formula; symmetry; case; theory; remark; result
Cu8Ge2Si; Immm, #71; -; r2SCAN; -; "distance between the nearest copper and silicon atoms 2.36 Å; distance between the nearest copper and germanium atoms 2.45 Å; Cu–Cu nearest-neighbor distance 2.54 Å"
Ba3CaY3Te8; R-3m; -; r2SCAN+rVV10; -; electronic density of states N(E_F) with SO coupling 0.23 per eV per atom
Ba2MgSn; Fm-3m, #225; -; r2SCAN; -; ΔH_f -0.46 eV per atom
Ba2SrW2O9; R-3m; +3.38% shear strain between [1-100] and [0001]; r2SCAN; without LO-TO splitting; ω_max(Γ) 886 1/cm
Sr2Au6ZnAl; C2/m, #12; -; r2SCAN; -; ρλ product along the least favorable axis 27.7 ×10⁻¹⁶ Ω m²
Ca4PdIn3; P4/mmm, #123; -; r2SCAN; -; "average partial charge on calcium by Bader partitioning 1.31 e; average partial charge on palladium by Bader partitioning -1.52 e; average partial charge on indium by Bader partitioning -1.24 e"
AgCu2Br6; C2/c, #15; -; r2SCAN+U+rVV10; -; "average partial charge on silver by Bader partitioning 0.68 e; average partial charge on copper by Bader partitioning 0.68 e; average partial charge on bromine by Bader partitioning -0.34 e"
Rb4CdV5O15Cl; P4, #75; -; r2SCAN; -; "hole effective mass m_h* in the (001) plane 6.5 m_0; effective hole mass along the crystallographic c axis 28 m_0"